Simulation summary

Compound, Space group, Method, Spin moment of Ni [μB]
Ni3S4, Fd-3m, DFT-PBEsol, 0.00